First-principles data

crystal	symmetry	case	functional	remark	result
tetragonal CoPdAl₂	P4/mmm	-	r2SCAN+SOC	-	m_orb(Pd) for M ∥ c 0.000 μB; orbital magnetic moment of palladium with spins along the a axis 0.003 μB
Hf2PdZn3	P6/mmm	-	r2SCAN meta-GGA	-	magnitude of the Zn quadrupole coupling constant 19.4 MHz; position of the highest-frequency peak in the zinc NQR spectrum 5.65 MHz
tetragonal BaFeZnGa₂	P4/mmm	-	r2SCAN meta-GGA	-	mean imaginary part of the interband dielectric function from 800 to 2500 nm 19
orthorhombic In₂SiO₅	Pnnm	at 300 K	r2SCAN meta-GGA	-	a-axis lattice thermal conductivity 4.7 W/m·K; lattice thermal conductivity along [010] 7.1 W/m·K; lattice thermal conductivity along the c axis 7.3 W/m·K
orthorhombic K₄H₃Cl	Cmmm	-	r2SCAN+rVV10	-	electron effective mass along [100] 0.49 m0; electron effective mass m_e* along the c direction 0.97 m0; m_e* along b 1.5 m0
tetragonal ScNiP₂	P4/nmm	-	r2SCAN meta-GGA	-	V_zz(Sc) -0.51 ×10²¹ V/m²; EFG asymmetry parameter η at the Sc site 0.00; magnitude of the Sc quadrupole coupling constant 2.73 MHz; position of the highest-frequency peak in the scandium NQR spectrum 0.586 MHz; V_zz(Ni) 3.43 ×10²¹ V/m²; EFG asymmetry parameter η at the Ni site 0.00
monoclinic dicalcium uranate	P2₁/c	-	HSE06 with spin-orbit coupling where it matters, at 300 K	-	HSE06 density-of-states hole mass m_dh 8.48 m0
Sc3MgC	Pm-3m	-	r2SCAN meta-GGA	-	average phonon frequency of the Sc atoms 197 1/cm; average phonon frequency of the Mg atoms 212 1/cm; average phonon frequency of the C atoms 419 1/cm
tetragonal HfCd	P4/nmm	-	r2SCAN meta-GGA	-	net spin moment 0.00 μ_B/atom
tetragonal La₆Mg₂CoNi	I4/m	-	r2SCAN meta-GGA	-	C16 0.4 GPa
tetragonal TlCd₂AuS₄	I4/m	-	r2SCANh	-	computed minimum direct band gap 1.41 eV; volumetric mass density 6.59 g/cm³; energy relative to the most stable decomposition products 108 meV per atom
CaIn2P2	P63/mmc	at 300 K	r2SCAN meta-GGA	-	a-axis lattice thermal conductivity 6.3 W/m·K; lattice thermal conductivity along [010] 6.3 W/m·K; lattice thermal conductivity along the c axis 5.4 W/m·K
rhombohedral Cs₂Ca(SeO₃)₂	R3̄m	-	r2SCAN meta-GGA	-	formation energy -1.81 eV atom⁻¹
monoclinic Zn₂MnSiO₄(OH)₂	P2₁/c	-	r2SCAN+U	-	bulk/shear modulus ratio 2.29; longitudinal sound velocity v_L 5.74 km/s; shear-wave speed c_s 3.02 km/s; average acoustic velocity 3.38 km/s; Θ_D 458 K; lower limit of lattice thermal conductivity 1.4 W/m·K
ZnBe4Se5	P21	Li on Be's site	r2SCAN+rVV10, against HSE06's band edges	-	depth of the deepest CTL from the closest band edge 0.37 eV; dopant acceptor level above the VBM 0.37 eV
rhombohedral Y₄PdZn₂Al	R3̄m	(101̄0)-oriented surface, 7.2 Å film	PET-OMat-S (machine-learned potential)	-	specific surface energy 1.07 J/m^2
tetragonal ordered Zr₃In₀.₇₅Al₀.₂₅	P4/mmm	-	r2SCAN meta-GGA	-	avg. Bader charge (Zr) 0.48 e; avg. Bader charge (In) -1.48 e; avg. Bader charge (Al) -1.27 e
monoclinic Pb₅TeO₈	P2₁/c	-	r2SCAN meta-GGA	-	energy above hull (E_hull) 0.0 meV per atom; atomisation energy per atom 4.06 eV atom⁻¹; volumetric mass density 8.78 g/cm³; formation energy with SOC -1.168 eV atom⁻¹
Fe4Pt5Al	P4/mmm	-	r2SCAN meta-GGA	-	slope of ln(magnetic moment) vs. ln(volume) 0.33; bulk modulus B 214 GPa
tetragonal ZrPd₆Zn	P4/mmm	(1 0 0)-oriented surface	the study of adsorption in BEEF-vdW (on RPBE's structures)	-	BEEF-vdW uncertainty in the adsorption energy of CO 0.14 eV
triclinic GaSe₂	P1	-	r2SCAN+rVV10	-	electron effective mass m* 0.33 m0
Pnnm NiSb2(010) on Pm-3m Na3OCl(100), fit 4	-	-	r2SCAN+rVV10	-	shortest interatomic distance across the interface 2.11 Å; interfacial dipole shift 1.93 eV
monoclinic Mg₈PtAg₂	C2/m	-	r2SCAN meta-GGA	-	mean atomic volume 19.6 Å3/atom
SrCuZn6	P4/mmm	-	r2SCAN meta-GGA	-	mean atomic volume 18.1 Å3/atom
MgNi5P3	Cmcm	-	r2SCAN meta-GGA	-	density of states at the Fermi energy 0.41 per eV per atom
tetragonal V₄CoAg	P4/mmm	-	r2SCAN meta-GGA	-	computed VBM–CBM gap 0.00 eV
RuRh2Pt	P4/mmm	-	r2SCAN meta-GGA	-	CIELAB lightness 91; CIELAB a* (+ red, − green) 0.00; b* 3; metric chroma C*_ab 3
orthorhombic CuMnO₃F	Imma	-	r2SCAN+U	has imaginary modes	wavenumber of the most imaginary phonon mode -49 1/cm
rhombohedral magnesium hafnate	R3c	-	HSE06 hybrid DFT	-	static relative permittivity 16.0
orthorhombic CsGdMgSe₃	Cmcm	155Gd Mössbauer parameters	r2SCAN+rVV10	-	Gd IS (vs. SmPd₃ source) 0.51 mm/s; e²qQ for Gd 3.48 mm/s; V_zz(Gd) 7.90 ×10²¹ V/m²; EFG asymmetry parameter η at the Gd site 0.48
cubic WMn₄Ru	F4̄3m	-	r2SCAN meta-GGA	-	ε_1 at 633 nm 1.9; dielectric loss factor ε″ at 633 nm wavelength 38
trigonal Ba₅Ta₄O₁₅	P3̄m1	neutral oxygen vacancy, site 6i at 0.16 0.84 0.39, O-rich	r2SCAN meta-GGA	-	formation energy of the unrelaxed defect 6.74 eV; change in total magnetization 0.0 μB